DFT results

crystal  space group  system  method  remark  result
monoclinic Rh₂PdMnS₈  P2/m  -  r²SCAN  -  magnetic moment 0.27 μ_B/atom
CuTe on GaN(10-10)  -  -  r²SCAN  -  γ_int 1.61 J/m2
cubic BaB₆  Pm-3m  neutral interstitial Ba (Baᵢ), 56-site supercell, μ_Ba at the Ba-rich limit  optB88-vdW  doubtful: it includes the strain energy of another functional's geometry  formation energy E_f 10.13 eV
monoclinic C₁₈H₁₂CuN₂O₂  P2₁/c  -  r²SCAN+rVV10 shifted to the HSE06 gap  -  static refractive index n(0) 1.99; electronic dielectric constant 3.97; real part of the complex refractive index at 589 nm 2.15; static electronic birefringence 0.345; 589 nm birefringence 0.378; photon energy hν at the 1 per micron onset of direct absorption 2.36 eV